Crystal, Symmetry, Functional, Result
RhNaCs2Cl6, #225, PBEsol0, unit-cell volume (40 atoms) 1052 Å³; volume per atom 26.31 Å³
iron tetrafluoride, #121, r2SCAN+rVV10, cell volume (Z = 2) 124.1 Å³
SnIr2B2, #139, PBEsol, volume of the conventional unit cell (10 atoms) 127.1 Å³
Al2ScLaO6, #123, PBE, unit-cell volume (10 atoms) 103.8 Å³; volume per atom 10.38 Å³
Cd2CaP2, #164, r2SCAN+rVV10, unit cell volume 110.3 Å³; number of formula units Z 1
BiVLi2O6, #146, PET-OMAD-S (machine-learned potential), conventional cell volume (hexagonal axes) 327.7 Å³; number of atoms in the cell 30
Al4Pd3CoSr2, #115, PET-OMat-S (machine-learned potential), volume of the unit cell 198.2 Å³; number of atoms in the cell 10; volume per atom 19.82 Å³
Ti2AgS4, #12, r²SCAN, cell volume 267.3 Å³; number of formula units Z 2
CdAg4Pt4, #139, PBE, unit cell volume 303.7 Å³; number of formula units Z 2
BiSb3SeTe5, #8, LDA, unit cell volume 618.8 Å³; number of formula units Z 2
Sc5AlGaN7, R3m, r²SCAN, volume of the unit cell (hexagonal axes) 450.3 Å³; number of atoms in the cell 42
ordered Rb0.5K1.5ZnAsH, #6, PBEsol, unit-cell volume 257.6 Å³; number of atoms in the cell 10
yttrium fluoride, #165, r2SCAN+rVV10, cell volume V (Z = 6) 272.4 Å³
FeRuF6, R-3, r²SCAN, unit cell volume (hexagonal axes) 298.6 Å³; number of atoms in the cell 24; volume per atom 12.44 Å³
Ni4Ho3CaB16, #6, r²SCAN, cell volume 228.2 Å³; number of formula units Z 1
Rh2NbMo5, #115, PET-OMAD-S (machine-learned potential), cell volume 121.7 Å³; number of atoms in the cell 8
CrGaMnCoN4, #156, r²SCAN, unit-cell volume 468.5 Å³; number of atoms in the cell 48
Si4GeC, #6, PET-MAD-S 1.6 (machine-learned potential), unit cell volume 198.3 Å³; number of formula units Z 2
Al5IrCo, #8, PBE, unit-cell volume (14 atoms) 200.7 Å³; volume per atom 14.34 Å³
hafnium silicate, #14, SevenNet-l3i5 (machine-learned potential), unit cell volume (Z = 2) 121.8 Å³; volume per atom 10.15 Å³
AlBN2, #51, vdW-DF, unit cell volume 100.3 Å³; number of formula units Z 2
AuBaSb, #194, r2SCAN+rVV10, conventional cell volume 183.7 Å³; number of formula units Z 2
Zr2HO3, Pn-3m, PBE, unit cell volume 131.4 Å³; number of atoms in the cell 12
Ga2CuAsS2, #119, PBEsol, conventional cell volume 236.6 Å³; number of formula units Z 2; volume per atom 19.72 Å³
Ag2F3, #123, PET-MAD-S 1.6 (machine-learned potential), unit-cell volume 87.15 Å³; number of formula units Z 1; volume per atom 17.43 Å³
WZrC2, #194, r²SCAN, unit cell volume (Z = 2) 91.28 Å³; volume per atom 11.41 Å³
Mo2ReS5Te, #8, r2SCAN+D3(BJ), volume of the conventional unit cell (18 atoms) 341.9 Å³
K2NaInF6, I4/m, revPBE0, cell volume V (Z = 2) 333.1 Å³
Mo7Ti6, #166, MACE-MPA-0 (machine-learned potential), cell volume (hexagonal axes) 657.0 Å³; number of formula units Z 3; volume per atom 16.85 Å³
CeNiC2, Amm2, OFR2, unit cell volume 102.0 Å³; number of atoms in the cell 8; volume per atom 12.75 Å³
Be3Na2O4, #5, r²SCAN, unit cell volume 163.3 Å³; number of atoms in the cell 18
Cr6Al7Cu7Se20, #5, HSE06+D3, volume of the unit cell 1733 Å³; number of formula units Z 2